{"formula": "Y2Mg", "sg": "P4/mmm", "xc": "r²SCAN", "orbital-resolved DOS at E_F for Y 4d (eV⁻¹ per Y atom)": 1.16}
{"formula": "Co3RhSe8", "sg": "C2/m", "xc": "r2SCAN+rVV10", "orbital-resolved DOS at E_F for Co 3d (eV⁻¹ per Co atom)": 0.70, "orbital-resolved DOS at E_F for Rh 4d (eV⁻¹ per Rh atom)": 0.53, "orbital-resolved DOS at E_F for Se 4p (eV⁻¹ per Se atom)": 0.57}
{"formula": "PtCu6Zn", "sg": "P4/mmm", "xc": "r²SCAN", "orbital-resolved DOS at E_F for Pt 5d (eV⁻¹ per Pt atom)": 0.28, "orbital-resolved DOS at E_F for Cu 3d (eV⁻¹ per Cu atom)": 0.098, "orbital-resolved DOS at E_F for Zn 3d (eV⁻¹ per Zn atom)": 0.008}
{"formula": "TiCoRuSi", "sg": "F-43m", "xc": "r²SCAN", "orbital-resolved DOS at E_F for Ti 3d (eV⁻¹ per Ti atom)": 0.38, "orbital-resolved DOS at E_F for Co 3d (eV⁻¹ per Co atom)": 0.33, "orbital-resolved DOS at E_F for Ru 4d (eV⁻¹ per Ru atom)": 0.28, "orbital-resolved DOS at E_F for Si 3p (eV⁻¹ per Si atom)": 0.19}